r2SCAN+rVV10 gives TlHBr [Immm] a hole eff. mass (a direction) of 0.44 mₑ, a hole effective mass along the b axis of 0.56 mₑ and a hole mass parallel to the c-axis of 23 mₑ.
DFT (PBEsol) gives Sc₂ZrN₃ [Immm] a heat of formation of -2.1 eV atom⁻¹.
PET-OMAD-S (machine-learned potential) gives the neutral Ag_{Ga} defect (next to 2 Ag and 10 Ga) in AgGa₇ [Fm3̄m] (32-atom cell, Ga-rich) a defect formation enthalpy ΔHf of -0.4 eV.
r2SCAN meta-GGA gives CrGa3 [P42/mnm] an E_above_hull of 83 meV/atom, an E_coh of 3.03 eV atom⁻¹ and a theoretical density of 6.50 g/cm^3.
r2SCAN meta-GGA gives NdCuW₂O₈ [P1̄] a single-crystal elastic constant C45 of -16.5 GPa, a single-crystal elastic constant C46 of -3.5 GPa and a single-crystal elastic constant C56 of 7.3 GPa.
r2SCAN meta-GGA predicts that MgVNi2 [P4/mmm] has an absolute value of eQV_zz/h at the vanadium nucleus of 1.72 MHz, a highest nuclear quadrupole resonance frequency of vanadium of 0.369 MHz, an EFG Vzz (Ni) of -4.57 ×10²¹ V/m², a quadrupole asymmetry parameter for nickel of 0.00, an absolute value of eQV_zz/h at the nickel nucleus of 17.9 MHz and a highest nuclear quadrupole resonance frequency of nickel of 8.96 MHz.
r2SCAN+rVV10 predicts that Ti₂MoZn [P4/mmm] has a theoretical density of 6.88 g/cm^3, a ΔE vs. competing phases of -13 meV/atom, an E_coh of 4.59 eV atom⁻¹ and a D(EF) of 0.92 per eV per atom.
r2SCAN meta-GGA gives Ru₄Rh₅ [I4/mmm] a theoretical density of 12.43 g/cm^3, a ΔE vs. competing phases of 24 meV/atom, an E_coh of 5.80 eV atom⁻¹ and a D(EF) of 0.90 per eV per atom.
HSE06+BSE gives rubidium chloride [R3m] a binding energy of the lowest zero-momentum exciton of 1.023 eV, a spectral position of the lowest-energy bright exciton of 4.979 eV and an index of refraction at 589 nm (excitons included) of 1.694. Experiment gives RbCl (Fm-3m) a refractive index of 1.465 (at 10000 nm).
PET-OMat-S (machine-learned potential) gives NbRh₂Cu [P4/mmm] a heat of formation of -0.3 eV atom⁻¹.
r2SCAN+U and HSE06 gives Mg₂NbVO₆ [R3] an ion-clamped dielectric constant of 4.40, a lattice contribution to the permittivity ε_latt of 21.0, a refractive index n of 2.10, a birefringence of 0.021, an optical reflectivity at photon energies below Eg of 0.126 and a clamped-ion polarisability of 13.4 Å³ per formula unit.
HSE06 hybrid DFT gives Ni2In-type calcium fluoride a theoretical minimum direct band gap of 8.32 eV. In the lab, CaF2 (fluorite, Fm-3m) shows a smallest direct gap of 11.7 eV (single crystal, Γ15-Γ1 interband transition, above exciton peak, reflection spectra).
r2SCAN meta-GGA predicts that CsPuRuO₆ [P1̄] has a hole effective mass at 4 degrees from the crystallographic c direction of 0.54 mₑ and a m* of holes at 23° from the normal to (100) of 9.7 mₑ.
rVV10 predicts that FeC₄O₄ [Ibam] has a minimum optical phonon frequency ω_min at the Γ point (imaginary modes negative) of 54.29 cm-1.
HSEsol+SOC gives Hf₃C₂N [P3̄m1] a V/N of 12 Å3/atom.
r2SCAN meta-GGA gives 193Ir Mössbauer spectroscopy of V₃Rh₂Ir [Cmmm] a δ(Ir) relative to metallic Ir of 1.49 mm/s.